Simulation summary

* Ba2PdPt (space group P21/m): r2SCAN plasma frequency 1.58 eV, root-mean-square Fermi velocity 4.50 ×10⁵ m/s, ρλ 94.5 ×10⁻¹⁶ Ω m², minimum plasma frequency 1.26 eV, ωp,max 1.95 eV, resistivity × MFP along the best axis 61.8 ×10⁻¹⁶ Ω m²
* Co2MnS4 (space group Imma): r2SCAN shear modulus G 47.2 GPa, Young's modulus E 120 GPa, negative ratio of transverse to axial strain 0.27, density 4.47 g cm⁻³, modulus of hydrostatic compression 85.2 GPa, universal elastic anisotropy (AU) 0.18
* ZnTi4N3 (space group P6_3/mmc), (10-12) slab: r2SCAN specific surface energy 1.97 J/m2
* Rb3La3HfS8 (space group R-3m): r²SCAN+rVV10 electron DOS mass mde 0.77 m_0, effective DOS Nc (T = 300 K) 1.7e+19 cm^-3, E_CB2 − E_CB1 0.41 eV, hole effective mass 1.8 m_0, DOS effective mass m*_DOS (holes) 3.5 m_0, 300 K effective density of valence-band states NV 1.7e+20 cm^-3